First-principles data

At the r2SCAN+rVV10 level, Ag1 Ge1 La3 Te7 [P63, hexagonal] shows a shear modulus of 24.0 GPa, a Young's modulus of 61.3 GPa, a Poisson ratio of 0.28, a density of 6.50 g/cm³, a hydrostatic bulk modulus of 46.1 GPa and a universal anisotropy index of 0.02.
At the DFT-r2SCAN level, Al3 Cu1 Pd2 Zr3 [P-62m, hexagonal] shows a shear modulus of 47.9 GPa, a Young's modulus of 129 GPa, a Poisson ratio of 0.35, a density of 6.72 g/cm³, a hydrostatic bulk modulus of 140 GPa and a universal anisotropy index of 6.5.
According to DFT-r2SCAN, Mg2 Mo1 N4 W1 [P-6m2, hexagonal] has a shear modulus of 208 GPa, a Young's modulus of 498 GPa, a Poisson ratio of 0.19, a density of 8.26 g/cm³, a hydrostatic bulk modulus of 271 GPa and a universal anisotropy index of 0.09.
At the DFT-r2SCAN level, Al1 As1 Ge1 Hf3 Ni3 [C2221, orthorhombic] shows a shear modulus of 88 GPa and a Young's modulus of 221 GPa.
At the DFT-r2SCAN level, Ag3 Pd2 Y3 [P-62m, hexagonal] shows a shear modulus of 30.0 GPa, a Young's modulus of 80.1 GPa, a Poisson ratio of 0.34, a density of 7.66 g/cm³, a hydrostatic bulk modulus of 81.5 GPa and a universal anisotropy index of 0.13.
At the r2SCAN+rVV10 level, half-Heusler CePtBi shows a shear modulus of 38.4 GPa, a Young's modulus of 101 GPa, a Poisson ratio of 0.32, a density of 11.3 g/cm³, a hydrostatic bulk modulus of 91.1 GPa and a universal anisotropy index of 0.16.
According to DFT-r2SCAN, Sb1 Ti3 [Cmme, orthorhombic] has a shear modulus of 41.6 GPa and a Young's modulus of 112 GPa.
At the r2SCAN+U level, LiCr2Mo3O12 [P-1] shows a shear modulus of 34 GPa and a Young's modulus of 89 GPa.